First-principles data

With DFT-r2SCAN, we obtain for LaZnGa2Al (I-4m2) an EFG tensor eigenvalue V_zz for La of 5.46 ×10²¹ V/m², an asymmetry parameter of the electric field gradient at La of 0.00, a modulus of the lanthanum nuclear quadrupole coupling e²Qq/h of 27.2 MHz, a highest nuclear quadrupole resonance frequency of lanthanum of 5.83 MHz, an EFG tensor eigenvalue V_zz for Zn of -3.29 ×10²¹ V/m² and an asymmetry parameter of the electric field gradient at Zn of 0.00.
With DFT-r2SCAN, we obtain for Au₇Ca₂Zn₂ (C2/m) an EFG tensor eigenvalue V_zz for Ca of 3.62 ×10²¹ V/m², an asymmetry parameter of the electric field gradient at Ca of 0.16, a modulus of the calcium nuclear quadrupole coupling e²Qq/h of 3.57 MHz, a highest nuclear quadrupole resonance frequency of calcium of 0.764 MHz, an EFG tensor eigenvalue V_zz for Zn of 7.76 ×10²¹ V/m² and an asymmetry parameter of the electric field gradient at Zn of 0.08.
Calculations on C₂CuHf₄In (P6̄m2) with DFT-r2SCAN yield an EFG tensor eigenvalue V_zz for Cu of -5.26 ×10²¹ V/m², an asymmetry parameter of the electric field gradient at Cu of 0.00, a modulus of the copper nuclear quadrupole coupling e²Qq/h of 28.0 MHz, a highest nuclear quadrupole resonance frequency of copper of 14.0 MHz, an EFG tensor eigenvalue V_zz for In of -24.7 ×10²¹ V/m² and an asymmetry parameter of the electric field gradient at In of 0.00.
With r2SCAN+rVV10, we obtain for Bi₂La₄N₂Sb (C2/m) an EFG tensor eigenvalue V_zz for Bi of -53.1 ×10²¹ V/m², an asymmetry parameter of the electric field gradient at Bi of 0.49, a modulus of the bismuth nuclear quadrupole coupling e²Qq/h of 542 MHz, a highest nuclear quadrupole resonance frequency of bismuth of 88.5 MHz, an EFG tensor eigenvalue V_zz for Sb of 56.8 ×10²¹ V/m² and an asymmetry parameter of the electric field gradient at Sb of 0.07.
Calculations on C₂CdO₆Pb (R3̄) with DFT-r2SCAN yield an EFG tensor eigenvalue V_zz for O of 12.0 ×10²¹ V/m², an asymmetry parameter of the electric field gradient at O of 0.99, a modulus of the oxygen nuclear quadrupole coupling e²Qq/h of 7.41 MHz and a highest nuclear quadrupole resonance frequency of oxygen of 1.96 MHz.
Calculations on Mn₂Si₂Sr (I4/mmm) with DFT-r2SCAN yield an EFG tensor eigenvalue V_zz for Sr of -0.71 ×10²¹ V/m², an asymmetry parameter of the electric field gradient at Sr of 0.00, a modulus of the strontium nuclear quadrupole coupling e²Qq/h of 5.22 MHz, a highest nuclear quadrupole resonance frequency of strontium of 0.870 MHz, an EFG tensor eigenvalue V_zz for Mn of 1.02 ×10²¹ V/m² and an asymmetry parameter of the electric field gradient at Mn of 0.00.
Calculations on Cs3AcTh2Te6 (C2/m) with r2SCAN+rVV10 yield an EFG tensor eigenvalue V_zz for Ac of 4.88 ×10²¹ V/m², an asymmetry parameter of the electric field gradient at Ac of 0.14, an EFG tensor eigenvalue V_zz for Th of -1.46 ×10²¹ V/m², an asymmetry parameter of the electric field gradient at Th of 0.29, a modulus of the thorium nuclear quadrupole coupling e²Qq/h of 110 MHz and a highest nuclear quadrupole resonance frequency of thorium of 32.5 MHz.
Calculations on ReF₅ (rhenium pentafluoride) (C2/c) with r2SCAN+rVV10 yield an EFG tensor eigenvalue V_zz for Re of 17.4 ×10²¹ V/m², an asymmetry parameter of the electric field gradient at Re of 0.13, a modulus of the rhenium nuclear quadrupole coupling e²Qq/h of 815 MHz and a highest nuclear quadrupole resonance frequency of rhenium of 244 MHz.
With r2SCAN+rVV10, we obtain for AgAlCl4 (I-4) an EFG tensor eigenvalue V_zz for Cl of 10.4 ×10²¹ V/m², an asymmetry parameter of the electric field gradient at Cl of 0.83, a modulus of the chlorine nuclear quadrupole coupling e²Qq/h of 20.6 MHz and a highest nuclear quadrupole resonance frequency of chlorine of 11.4 MHz.
Calculations on C3H12Li2N6O7S (C2/c) with r2SCAN+rVV10 yield an EFG tensor eigenvalue V_zz for Li of 0.029 ×10²¹ V/m², an asymmetry parameter of the electric field gradient at Li of 0.51, a modulus of the lithium nuclear quadrupole coupling e²Qq/h of 0.028 MHz, a highest nuclear quadrupole resonance frequency of lithium of 0.015 MHz, an EFG tensor eigenvalue V_zz for S of -0.154 ×10²¹ V/m² and an asymmetry parameter of the electric field gradient at S of 0.93.
With DFT-r2SCAN, we obtain for B₄BaS₇ (Pmn2₁) an EFG tensor eigenvalue V_zz for Ba of 2.62 ×10²¹ V/m², an asymmetry parameter of the electric field gradient at Ba of 0.44, a modulus of the barium nuclear quadrupole coupling e²Qq/h of 14.9 MHz and a highest nuclear quadrupole resonance frequency of barium of 7.70 MHz.
Calculations on ZnMnS2 (P3m1) with DFT-r2SCAN yield an EFG tensor eigenvalue V_zz for Zn of 0.138 ×10²¹ V/m², an asymmetry parameter of the electric field gradient at Zn of 0.53, a modulus of the zinc nuclear quadrupole coupling e²Qq/h of 0.407 MHz, a highest nuclear quadrupole resonance frequency of zinc of 0.116 MHz, an EFG tensor eigenvalue V_zz for Mn of -0.52 ×10²¹ V/m² and an asymmetry parameter of the electric field gradient at Mn of 0.66.
With DFT-r2SCAN, we obtain for La₂Pt₃Sb (Fmmm) an EFG tensor eigenvalue V_zz for Sb of -14.7 ×10²¹ V/m², an asymmetry parameter of the electric field gradient at Sb of 0.06, a modulus of the antimony nuclear quadrupole coupling e²Qq/h of 193 MHz and a highest nuclear quadrupole resonance frequency of antimony of 57.8 MHz.
Calculations on C₁₁H₁₄Cl₂O (P2₁) with r2SCAN+rVV10 yield an EFG tensor eigenvalue V_zz for O of -17.8 ×10²¹ V/m², an asymmetry parameter of the electric field gradient at O of 0.25, a modulus of the oxygen nuclear quadrupole coupling e²Qq/h of 11.0 MHz and a highest nuclear quadrupole resonance frequency of oxygen of 3.27 MHz.
With DFT-r2SCAN, we obtain for CuIn₃Pt₂Y₃ (P6̄2m) an EFG tensor eigenvalue V_zz for In of -7.33 ×10²¹ V/m², an asymmetry parameter of the electric field gradient at In of 0.39, a modulus of the indium nuclear quadrupole coupling e²Qq/h of 137 MHz and a highest nuclear quadrupole resonance frequency of indium of 22.5 MHz.
Calculations on cubic quadruple perovskite Mn₇O₁₂Sr with r2SCAN+U yield an EFG tensor eigenvalue V_zz for Sr of 0.00 ×10²¹ V/m², an EFG tensor eigenvalue V_zz for O of -8.30 ×10²¹ V/m², an asymmetry parameter of the electric field gradient at O of 0.58, a modulus of the oxygen nuclear quadrupole coupling e²Qq/h of 5.14 MHz and a highest nuclear quadrupole resonance frequency of oxygen of 1.46 MHz.
With DFT-r2SCAN, we obtain for Cr₂NaO₈Pa (I4̄m2) an EFG tensor eigenvalue V_zz for Na of 0.67 ×10²¹ V/m², an asymmetry parameter of the electric field gradient at Na of 0.00, a modulus of the sodium nuclear quadrupole coupling e²Qq/h of 1.68 MHz and a highest nuclear quadrupole resonance frequency of sodium of 0.842 MHz.
Calculations on BPdPt (Pmn2₁) with DFT-r2SCAN yield an EFG tensor eigenvalue V_zz for Pd of -5.10 ×10²¹ V/m², an asymmetry parameter of the electric field gradient at Pd of 0.90, a modulus of the palladium nuclear quadrupole coupling e²Qq/h of 81.4 MHz, a highest nuclear quadrupole resonance frequency of palladium of 21.9 MHz, an EFG tensor eigenvalue V_zz for B of 0.60 ×10²¹ V/m² and an asymmetry parameter of the electric field gradient at B of 0.60.
With r2SCAN+rVV10, we obtain for K2UBr6 (P-31m) an EFG tensor eigenvalue V_zz for K of 0.69 ×10²¹ V/m², an asymmetry parameter of the electric field gradient at K of 0.00, a modulus of the potassium nuclear quadrupole coupling e²Qq/h of 1.01 MHz, a highest nuclear quadrupole resonance frequency of potassium of 0.505 MHz, an EFG tensor eigenvalue V_zz for Br of 8.26 ×10²¹ V/m² and an asymmetry parameter of the electric field gradient at Br of 0.05.
With DFT-r2SCAN, we obtain for Hf₂NTaTi (P4/mmm) an EFG tensor eigenvalue V_zz for N of -1.09 ×10²¹ V/m², an asymmetry parameter of the electric field gradient at N of 0.00, a modulus of the nitrogen nuclear quadrupole coupling e²Qq/h of 0.540 MHz and a highest nuclear quadrupole resonance frequency of nitrogen of 0.405 MHz.
With r2SCAN+rVV10, we obtain for Cs4RbCa3Br12 (Im-3m) an EFG tensor eigenvalue V_zz for Cs of 0.04 ×10²¹ V/m², an asymmetry parameter of the electric field gradient at Cs of 0.00, a modulus of the cesium nuclear quadrupole coupling e²Qq/h of 0.0037 MHz, a highest nuclear quadrupole resonance frequency of cesium of 0.0008 MHz, an EFG tensor eigenvalue V_zz for Rb of 0.00 ×10²¹ V/m² and an EFG tensor eigenvalue V_zz for Ca of -3.27 ×10²¹ V/m².
Calculations on Sr3GaAlGe2 (Imm2) with DFT-r2SCAN yield an EFG tensor eigenvalue V_zz for Ga of -3.50 ×10²¹ V/m², an asymmetry parameter of the electric field gradient at Ga of 0.12, a modulus of the gallium nuclear quadrupole coupling e²Qq/h of 14.5 MHz, a highest nuclear quadrupole resonance frequency of gallium of 7.25 MHz, an EFG tensor eigenvalue V_zz for Al of -1.02 ×10²¹ V/m² and an asymmetry parameter of the electric field gradient at Al of 0.62.
With DFT-r2SCAN, we obtain for Ti5Al2 (C2/m) an EFG tensor eigenvalue V_zz for Al of 1.16 ×10²¹ V/m², an asymmetry parameter of the electric field gradient at Al of 0.48, a modulus of the aluminum nuclear quadrupole coupling e²Qq/h of 4.12 MHz and a highest nuclear quadrupole resonance frequency of aluminum of 1.19 MHz.
Calculations on C₁₂H₁₈Cl₃NO₂Si₂Ti (P1̄) with r2SCAN+rVV10 yield an EFG tensor eigenvalue V_zz for N of 1.73 ×10²¹ V/m², an asymmetry parameter of the electric field gradient at N of 0.58, a modulus of the nitrogen nuclear quadrupole coupling e²Qq/h of 0.855 MHz, a highest nuclear quadrupole resonance frequency of nitrogen of 0.764 MHz, an EFG tensor eigenvalue V_zz for Ti of 5.67 ×10²¹ V/m² and an asymmetry parameter of the electric field gradient at Ti of 0.92.
Calculations on Ag₂Br₄Rb (P4₂/mmc) with r2SCAN+rVV10 yield an EFG tensor eigenvalue V_zz for Rb of 0.50 ×10²¹ V/m², an asymmetry parameter of the electric field gradient at Rb of 0.00, a modulus of the rubidium nuclear quadrupole coupling e²Qq/h of 1.61 MHz, a highest nuclear quadrupole resonance frequency of rubidium of 0.805 MHz, an EFG tensor eigenvalue V_zz for Br of -21.5 ×10²¹ V/m² and an asymmetry parameter of the electric field gradient at Br of 0.53.
Calculations on Ba₄CuGa₄ (P4₂/nmc) with DFT-r2SCAN yield an EFG tensor eigenvalue V_zz for Ba of 3.61 ×10²¹ V/m², an asymmetry parameter of the electric field gradient at Ba of 0.89, a modulus of the barium nuclear quadrupole coupling e²Qq/h of 20.6 MHz, a highest nuclear quadrupole resonance frequency of barium of 11.6 MHz, an EFG tensor eigenvalue V_zz for Cu of -7.56 ×10²¹ V/m² and an asymmetry parameter of the electric field gradient at Cu of 0.00.
Calculations on LaMg2Ni3 (P6/mmm) with DFT-r2SCAN yield an EFG tensor eigenvalue V_zz for La of -6.17 ×10²¹ V/m², an asymmetry parameter of the electric field gradient at La of 0.00, a modulus of the lanthanum nuclear quadrupole coupling e²Qq/h of 30.7 MHz, a highest nuclear quadrupole resonance frequency of lanthanum of 6.58 MHz, an EFG tensor eigenvalue V_zz for Mg of -2.52 ×10²¹ V/m² and an asymmetry parameter of the electric field gradient at Mg of 0.00.
Calculations on Np₂PaRb₂Se₆ (C2/m) with r2SCAN+rVV10 yield an EFG tensor eigenvalue V_zz for Rb of -3.94 ×10²¹ V/m², an asymmetry parameter of the electric field gradient at Rb of 0.11, a modulus of the rubidium nuclear quadrupole coupling e²Qq/h of 12.7 MHz and a highest nuclear quadrupole resonance frequency of rubidium of 6.37 MHz.
With DFT-r2SCAN, we obtain for Pt5AgZn4 (P4/mmm) an EFG tensor eigenvalue V_zz for Ag of -3.05 ×10²¹ V/m² and an asymmetry parameter of the electric field gradient at Ag of 0.00.
Calculations on MnSe₅Th₂ (C2/c) with r2SCAN+rVV10 yield an EFG tensor eigenvalue V_zz for Mn of 2.10 ×10²¹ V/m², an asymmetry parameter of the electric field gradient at Mn of 0.36, a modulus of the manganese nuclear quadrupole coupling e²Qq/h of 16.8 MHz, a highest nuclear quadrupole resonance frequency of manganese of 4.91 MHz, an EFG tensor eigenvalue V_zz for Th of -15.7 ×10²¹ V/m² and an asymmetry parameter of the electric field gradient at Th of 0.62.
Calculations on LiNaO₃Rh (C2/m) with DFT-r2SCAN yield an EFG tensor eigenvalue V_zz for Na of -0.64 ×10²¹ V/m², an asymmetry parameter of the electric field gradient at Na of 0.33, a modulus of the sodium nuclear quadrupole coupling e²Qq/h of 1.62 MHz, a highest nuclear quadrupole resonance frequency of sodium of 0.824 MHz, an EFG tensor eigenvalue V_zz for Rh of 4.36 ×10²¹ V/m² and an asymmetry parameter of the electric field gradient at Rh of 0.76.
With r2SCAN+U, we obtain for TlMnNpCl6 (P-31c) an EFG tensor eigenvalue V_zz for Cl of -4.74 ×10²¹ V/m², an asymmetry parameter of the electric field gradient at Cl of 0.61, a modulus of the chlorine nuclear quadrupole coupling e²Qq/h of 9.37 MHz and a highest nuclear quadrupole resonance frequency of chlorine of 4.97 MHz.